Calculated properties

NH2TeF5 (P21) | r²SCAN + SOC | valence spin splitting: 0.00 meV | conduction spin splitting: 0.00 meV
Li5SbS4 (Immm) | r²SCAN + SOC | valence spin splitting: 0.00 meV | valence spin splitting coefficient α: 0.00 eV Å | conduction spin splitting: 0.00 meV | conduction spin splitting coefficient α: 0.00 eV Å
Ba2Ag2AsP (P-6m2) | r²SCAN + SOC | valence spin splitting: 0.00 meV | conduction spin splitting: 0.00 meV
lead zirconium titanium oxide Pb3ZrTi2O9 (Cm) | r²SCAN + SOC | valence spin splitting: 13 meV | valence spin splitting coefficient α: 0.39 eV Å | conduction spin splitting: 0.00 meV | conduction spin splitting coefficient α: 0.06 eV Å
potassium magnesium antimonide KMg4Sb3 (P4/mmm) | r²SCAN + SOC | valence spin splitting: 0.00 meV | valence spin splitting coefficient α: 0.00 eV Å | conduction spin splitting: 0.00 meV | conduction spin splitting coefficient α: 0.00 eV Å
BiInSe3 (Pnma) | r²SCAN + SOC | valence spin splitting: 0.00 meV | valence spin splitting coefficient α: 0.00 eV Å | conduction spin splitting: 0.00 meV | conduction spin splitting coefficient α: 0.00 eV Å
potassium zirconium sulfide K2ZrS4 (Pbca) | r²SCAN + SOC | valence spin splitting: 0.00 meV | valence spin splitting coefficient α: 0.00 eV Å | conduction spin splitting: 0.00 meV | conduction spin splitting coefficient α: 0.00 eV Å
cesium antimony bromide (P-3m1) | r²SCAN + SOC | valence spin splitting: 0.00 meV | valence spin splitting coefficient α: 0.00 eV Å | conduction spin splitting: 0.00 meV | conduction spin splitting coefficient α: 0.00 eV Å
C5H10BrN3O (P-1) | r²SCAN + SOC | valence spin splitting: 0.00 meV | valence spin splitting coefficient α: 0.00 eV Å | conduction spin splitting: 0.00 meV | conduction spin splitting coefficient α: 0.00 eV Å
PbSbO(PO4) (P-1) | r²SCAN + SOC | valence spin splitting: 0.00 meV | valence spin splitting coefficient α: 0.00 eV Å | conduction spin splitting: 0.00 meV | conduction spin splitting coefficient α: 0.00 eV Å
Ca3Si2O6(OH)2·2H2O (Cc) | r²SCAN + SOC | valence spin splitting: 0.00 meV | conduction spin splitting: 0.00 meV
tin fluoride Sn5F12 (P21/c) | r²SCAN + SOC | valence spin splitting: 0.00 meV | valence spin splitting coefficient α: 0.00 eV Å | conduction spin splitting: 0.00 meV | conduction spin splitting coefficient α: 0.00 eV Å
C20H26N4O6 (P-1) | r²SCAN + SOC | valence spin splitting: 0.00 meV | valence spin splitting coefficient α: 0.00 eV Å | conduction spin splitting: 0.00 meV | conduction spin splitting coefficient α: 0.00 eV Å
Ra(BF4)2 (C2/m) | r²SCAN + SOC | valence spin splitting: 0.00 meV | valence spin splitting coefficient α: 0.00 eV Å | conduction spin splitting: 0.00 meV | conduction spin splitting coefficient α: 0.00 eV Å
Na(CH4ON2)Cl·H2O (C2) | r²SCAN + SOC | valence spin splitting: 0.00 meV | conduction spin splitting: 0.00 meV
C17H18N4S (P-1) | r²SCAN + SOC | valence spin splitting: 0.00 meV | valence spin splitting coefficient α: 0.00 eV Å | conduction spin splitting: 0.00 meV | conduction spin splitting coefficient α: 0.00 eV Å
NaLiTeCl6 (P-31c) | r²SCAN + SOC | valence spin splitting: 0.00 meV | valence spin splitting coefficient α: 0.00 eV Å | conduction spin splitting: 0.00 meV | conduction spin splitting coefficient α: 0.00 eV Å
C12H15Cl2NO4 (P-1) | r²SCAN + SOC | valence spin splitting: 0.00 meV | valence spin splitting coefficient α: 0.00 eV Å | conduction spin splitting: 0.00 meV | conduction spin splitting coefficient α: 0.00 eV Å
C24H12Br2F8N6O2 (P-1) | r²SCAN + SOC | valence spin splitting: 0.00 meV | valence spin splitting coefficient α: 0.00 eV Å | conduction spin splitting: 0.00 meV | conduction spin splitting coefficient α: 0.00 eV Å
barium zinc fluoride Ba2Zn7F18 (P-1) | r²SCAN + SOC | valence spin splitting: 0.00 meV | valence spin splitting coefficient α: 0.00 eV Å | conduction spin splitting: 0.00 meV | conduction spin splitting coefficient α: 0.00 eV Å